Calculated properties

1. Fe₃Ni₁₂Rh [P4/mmm, no. 123]: DFT-r2SCAN magnetic moment per atom 1.21 μB per atom
2. Ag₂InO₆Sb [P1, no. 1]: r²SCAN+rVV10 magnetic moment per atom 0.00 μB per atom
3. CaLa2Sb2 [I4/mmm]: r²SCAN+rVV10 magnetic moment per atom 0.00 μB per atom
4. Br₅CoK₃ [Pnma, no. 62]: r²SCAN+U+rVV10 magnetic moment per atom 0.00 μB per atom
5. AgAu₄Mn(101) surface [P4/mmm, no. 123], 12.5 Å thick: BEEF-vdW (remark: not the ground state) magnetic moment per atom 0.72 μB per atom
6. GaGeV₄ [P4/mmm, no. 123]: DFT-r2SCAN magnetic moment per atom 0.00 μB per atom
7. SrLaMnTaO6 [Pc]: r²SCAN+U magnetic moment per atom 0.00 μB per atom
8. Cl₆InMgU [P-31c, no. 163]: r²SCAN+U magnetic moment per atom 0.33 μB per atom
9. Ge₃Ir₄V [I4/mmm, no. 139]: SCAN magnetic moment per atom 0.24 μB per atom
10. Ga₃V₂Zr₃ [P6₃/mcm, no. 193]: DFT-r2SCAN magnetic moment per atom 0.00 μB per atom
11. AuBa₄Pd [C2/c, no. 15]: r²SCAN+rVV10 magnetic moment per atom 0.07 μB per atom
12. BPt₂ [P6₃/mmc, no. 194]: LAK magnetic moment per atom 0.00 μB per atom
13. O₁₂Pu₃Tl₅ [P-62m, no. 189]: r²SCAN+U magnetic moment per atom 0.25 μB per atom
14. PdMn7 [Fm-3m]: PBEsol+SOC (remark: doubtful: the cells may be in different spin or electronic states, so their differences needn't come from the stated change) magnetic moment per atom 0.31 μB per atom
15. Hf₂Ni₃V₅ [R-3m, no. 166]: DFT-r2SCAN magnetic moment per atom 0.00 μB per atom
16. Co₂In₃Mn [Cmmm, no. 65]: DFT-PBEsol magnetic moment per atom 0.78 μB per atom
17. MnPd3In2 [P4/mmm]: DFT-r2SCAN magnetic moment per atom 0.00 μB per atom
18. ReCl₅ (rhenium(V) chloride) [P2₁/c, no. 14]: r²SCAN+rVV10 magnetic moment per atom 0.33 μB per atom
19. Na3AgCu4O8 [C2/m]: r²SCAN+U magnetic moment per atom 0.00 μB per atom
20. calcite-type ytterbium borate: DFT-r2SCAN (remark: the magnetic order is undecided) magnetic moment per atom 0.20 μB per atom
21. O₄PdRb₄ [C2/m, no. 12]: DFT-r2SCAN magnetic moment per atom 0.22 μB per atom
22. CrMnMoO₆ [P312, no. 149]: SCAN+rVV10 (remark: not the ground state) magnetic moment per atom 0.78 μB per atom
23. Ca₃Ni₁₃Sr [R3m, no. 160]: DFT-r2SCAN (remark: the magnetic order is undecided) magnetic moment per atom 0.31 μB per atom
24. Au₂V [Cmcm, no. 63]: optB86b-vdW magnetic moment per atom 0.00 μB per atom